We ran r2SCAN+rVV10 on LiO2 (R-3m) (remark: the magnetic order is undecided) and found that its total spin moment is 0.00 μB/formula unit.
We ran DFT (r2SCAN) on orthorhombic K3TaNb2B6O18 (#31) and found that its magnetic moment is 0.00 μB/formula unit.